Computed values

## Na3Sc2Se6U (C2/m, #12)
DFT-r2SCAN results
nearest neighbours (Sc–Se): 2.75 Å
nearest neighbours (Na–Se): 2.91 Å
nearest neighbours (U–Se): 2.91 Å

## AmSe3Tl3 (P21/m, #11)
r²SCAN+rVV10 results
nearest neighbours (Am–Se): 2.89 Å
nearest neighbours (Tl–Se): 3.01 Å

## Ag7Pd5Sr (Imm2, #44)
DFT-r2SCAN results
field gradient Vzz (Sr): -0.28 ×10²¹ V/m²
field gradient's asymmetry (Sr): 0.74
quadrupole coupling size (Sr): 2.10 MHz
highest NQR line (Sr): 0.334 MHz

## rhombohedral Ga2O3 (10-11)/SiC (110) [F-43m] junction
r²SCAN+rVV10 with HSE06 band edges results
valence offset (film less substrate): -2.76 eV
conduction offset (film less substrate): -0.353 eV
measured: the interface of SiC with Ga2O3 (amorphous): valence band offset = 2.8 eV (SiC's edge is the higher, amorphous Ga2O3 with 6H-SiC, by PVD, XPS Kraut method), conduction band offset = 0.89 eV (SiC's edge is the higher, amorphous Ga2O3 with 6H-SiC, by PVD, XPS Kraut method)

## BiRbS3Zn (P21/m, #11)
r²SCAN+rVV10 results
mean Bader basin volume (Rb): 27.4 Å³
mean Bader basin volume (Bi): 22.4 Å³
mean Bader basin volume (Zn): 13.1 Å³
mean Bader basin volume (S): 31.8 Å³

## Ba2LiO6Ru (Fm-3m, #225)
SevenNet-0 (machine-learned potential) results
shear modulus (Hill average): 39.45 GPa
Young's modulus (Hill average): 102.7 GPa
elastic constant C11: 120.7 GPa
elastic constant C12: 68.83 GPa
elastic constant C44: 52.27 GPa
Poisson's ratio (Hill average): 0.301

## RuSc2Si2 (P4/mbm, #127)
DFT-r2SCAN results
states at the Fermi level per eV per atom of its element (Sc 3d): 0.56
states at the Fermi level per eV per atom of its element (Ru 4d): 0.68
states at the Fermi level per eV per atom of its element (Si 3p): 0.12

## PtAlRhO6 (P-31c)
DFT-r2SCAN results
field gradient Vzz (Al): 0.28 ×10²¹ V/m²
field gradient's asymmetry (Al): 0.00
quadrupole coupling size (Al): 0.977 MHz
highest NQR line (Al): 0.293 MHz
field gradient Vzz (Rh): 9.26 ×10²¹ V/m²
field gradient's asymmetry (Rh): 0.00

## ScTaP (P4/nmm)
MS-PBEl results
density of states within about 0.2 eV of the Fermi level: 0.490 states/eV per atom

## LaNbO6Pt (P-1, #2)
DFT-r2SCAN results
magnetic moment: 0.00 μB/atom

## B2 AlPd
sX-LDA results
calculated band gap: 0.00 eV

## O60Y40 glass, Ta substitutional on Y (Ta_Y), averaged over sites, EF = E_VBM, chemical potentials from bcc Ta and hcp Y
DFT-r2SCAN results
remark: the same calculation in HSE06 failed its lab check; a learned potential made the glass
formation energy (charge +2): -2.51 eV
formation energy (charge +1): 0.96 eV
formation energy (charge 0): 4.36 eV
formation energy (charge -1): 8.24 eV

## BRu (P-6m2, #187)
DFT-r2SCAN results
formation energy: -0.36 eV/atom

## AlF6LiMg (P321, #150)
DFT-r2SCAN results
highest polar longitudinal frequency: 724 cm-1

## Ba2LaO6Ta (C2/m, #12), -1% [100] uniaxial strain
CHGNet 0.3.0 (machine-learned potential) results
volume: 16.5 Å³/atom

## B4WY (Pbam, #55)
DFT-r2SCAN results
density: 8.25 g/cm³
energy above competing phases: -45 meV/atom
cohesive energy: 6.77 eV/atom

## CaCoF6Sr (P-31c, #163)
r²SCAN+U results
magnetisation: 0.25 T

## diamond cubic Si (Fd-3m), Al on Si's site next to interstitial O
DFT-HSE06 results
transition level above valence band (+1/-1): 0.25 eV
transition level below conduction band (+1/-1): 0.89 eV

## LaWB4 (Pbam)
DFT-HSE06 results
calculated least direct gap: 0.50 eV
calculated band gap with spin-orbit coupling: 0.42 eV
calculated least direct gap with spin-orbit coupling: 0.52 eV

## IrO5Ra2 (Pnma, #62)
DFT-r2SCAN results
magnetic moment: 0.00 μB/atom

## Cs2IrOCl5 (Cmcm)
r²SCAN+rVV10 results
distance to the next valence band of its spin: 0.00 eV

## CaGe2PtSi (I4mm, #107)
DFT-r2SCAN results
interband ε2 (3 eV): 21
interband ε2 (5 eV): 7.7

## Au2InSb (Amm2, #38)
DFT-r2SCAN results
quadrupole coupling size (Sb): 74.7 MHz
highest NQR line (Sb): 20.2 MHz

## IrNV3 (Pm-3m, #221), in the unit cell of Fe3IrN
r²SCAN-L results
density of states within about 0.2 eV of the Fermi level: 0.704 states/eV per atom